Simulation summary

LDA run on D023 HfAl₃ finished: unit-cell volume = 260.8 Å³, number of atoms in the cell = 16, volume per atom = 16.30 Å³
r2SCAN+rVV10 run on Ag1 Ba1 Cu1 Ge1 Se4 (space group I-4, no. 82) finished: cell volume V = 402.4 Å³, number of atoms in the cell = 16
vdW-DF3-opt2 run on Ac2 O1 Te4 (space group Amm2, no. 38) finished: conventional cell volume = 856.5 Å³, number of atoms in the cell = 28, volume per atom = 30.59 Å³
r²SCAN run on Zn2AuCu (space group P4/mmm) finished: unit cell volume (Z = 1) = 56.22 Å³
HSEsol run on As1 Cd1 Ge1 P1 Sn1 (space group P1, no. 1) finished: cell volume = 116.5 Å³, number of atoms in the cell = 5
PBEsol run on Hf4C3N (space group Cmmm) finished: unit cell volume (16 atoms) = 192.0 Å³, volume per atom = 12.00 Å³
PBEsol run on C1 S1 Sc2 (space group R3m, no. 160) finished: unit-cell volume (hexagonal axes) = 233.1 Å³, number of formula units Z = 3
PBEsol run on La4AsS7 (space group P-4m2) finished: volume of the unit cell (Z = 1) = 263.8 Å³
PET-MAD-S 1.6 (machine-learned potential) run on Rh2CdSn3 (space group Fmmm) finished: cell volume V = 515.8 Å³, number of atoms in the cell = 24
PET-OMat-S (machine-learned potential) run on PbSn2Te2Se (space group C2) finished: volume of the conventional unit cell (Z = 4) = 777.5 Å³
r2SCAN+rVV10 run on hafnium nickel sulfide (HfNi₄S₄) (space group I-42m, no. 121) finished: unit cell volume (Z = 2) = 292.3 Å³
r²SCAN run on lanthanum iron phosphide (LaFe₅P₃) (space group P4mm, no. 99) finished: volume of the unit cell (Z = 1) = 127.8 Å³